DFT results

Within rev-vdW-DF2, Tl2SnS3 in C2/m is found to have a conventional cell volume of 661.4 Å³ and a number of formula units Z of 4.
Within LAK, In3AlB2N6 in Cm is found to have a cell volume V (24 atoms) of 276.1 Å³.
Within DFT-r2SCAN, In3AlP4 in Pmm2 is found to have a conventional cell volume of 194.5 Å³ and a number of atoms in the cell of 8.
Ra3Au2 in P4/mbm was studied in DFT-r2SCAN, where its unit-cell volume (10 atoms) equals 406.9 Å³.
LiMnPO4 in P-42c was studied in SevenNet-l3i5 (machine-learned potential), where its cell volume equals 185.1 Å³ and its number of atoms in the cell equals 14.
Within DFT-r2SCAN, Ba3CdTc2O9 in P-3m1 is found to have a volume of the conventional unit cell (Z = 1) of 208.8 Å³.
Within DFT-r2SCAN, beta-SrSi2 in I41/amd is found to have a volume of the conventional unit cell (12 atoms) of 272.4 Å³ and a volume per atom of 22.70 Å³.
ScRhSi in Pnma was studied in DFT-r2SCAN, where its cell volume V (12 atoms) equals 190.9 Å³.
Within DFT-r2SCAN, LiCoGe in P4/nmm is found to have a volume of the unit cell of 87.66 Å³, a number of formula units Z of 2 and a volume per atom of 14.61 Å³.
Ga4AlP3Sb2 in R3m was studied in DFT-HSE06, where its unit cell volume (hexagonal axes) equals 709.2 Å³, its number of formula units Z equals 3 and its volume per atom equals 23.64 Å³.
ZrGe2O6 in C222 was studied in rigid-ion Morse (force field), where its unit cell volume (18 atoms) equals 364.0 Å³.
Within r2SCAN+rVV10, Ba2GeSb4S10 in P42/mbc is found to have a unit cell volume of 1761 Å³, a number of atoms in the cell of 68 and a volume per atom of 25.90 Å³.
Within r2SCAN+D4, K3Na2AuO2Te in P-4m2 is found to have a unit cell volume of 238.6 Å³ and a number of formula units Z of 1.
Within DFT-PBEsol, Ba2IrNiO6 in Fm-3m is found to have a volume of the conventional unit cell of 504.6 Å³ and a number of atoms in the cell of 40.
Pd8Ge in I4/mmm was studied in DFT-r2SCAN, where its unit cell volume equals 266.9 Å³, its number of atoms in the cell equals 18 and its volume per atom equals 14.83 Å³.
Within DFT-r2SCAN, Hf3N in P63/mmc is found to have a conventional cell volume of 137.8 Å³, a number of atoms in the cell of 8 and a volume per atom of 17.22 Å³.
Within vdW-DF2, orthorhombic CaCl2 in Pnnm is found to have a unit cell volume of 174.1 Å³ and a number of atoms in the cell of 6.
Within DFT-PBEsol, CrTa4NbGe6 in P2/m is found to have a unit cell volume of 206.9 Å³ and a number of formula units Z of 1.
CaPd2Sn in P4/mmm was studied in r2SCAN+SOC, where its conventional cell volume (4 atoms) equals 76.32 Å³ and its volume per atom equals 19.08 Å³.
Within BEEF-vdW, Sc2NO in R-3m is found to have a unit cell volume (hexagonal axes, 12 atoms) of 137.3 Å³.
MnCo2Ge in Fm-3m was studied in MACE-MPA-0 (machine-learned potential), where its volume of the conventional unit cell (Z = 4) equals 188.8 Å³.
Within DFT-PBEsol, MgAs2 in Pna21 is found to have a unit cell volume (12 atoms) of 321.0 Å³.
Li4Cd3ZnP4 in P-43m was studied in DFT-r2SCAN, where its unit cell volume equals 215.6 Å³ and its number of atoms in the cell equals 12.
Within DFT-r2SCAN, Ag2InAlO4 in P-3m1 is found to have a unit cell volume of 102.6 Å³ and a number of formula units Z of 1.
Within PET-OMat-S (machine-learned potential), V2STe2 in P-6m2 is found to have a unit cell volume of 114.4 Å³, a number of formula units Z of 1 and a volume per atom of 22.89 Å³.
IrPd2Al4 in Cmmm was studied in optB88-vdW, where its volume of the conventional unit cell (Z = 2) equals 221.5 Å³.
Ta7Mo in I4/mmm was studied in PET-OMat-S (machine-learned potential), where its cell volume equals 286.6 Å³ and its number of formula units Z equals 2.
LuOs3B2 in P6/mmm was studied in DFT-r2SCAN, where its unit cell volume equals 78.72 Å³, its number of atoms in the cell equals 6 and its volume per atom equals 13.12 Å³.
ZrSi5N8 in F-43m was studied in GFN1-xTB (tight binding), where its cell volume equals 539.7 Å³, its number of formula units Z equals 4 and its volume per atom equals 9.638 Å³.
B4N3Sb in P-6m2 was studied in rev-vdW-DF2, where its unit cell volume (8 atoms) equals 101.8 Å³ and its volume per atom equals 12.72 Å³.
TiRhCu2Al8 in P422 was studied in optB88-vdW, where its volume of the conventional unit cell equals 195.4 Å³ and its number of atoms in the cell equals 12.
ScTi2N3 in Immm was studied in DFT-r2SCAN, where its unit cell volume equals 120.2 Å³ and its number of atoms in the cell equals 12.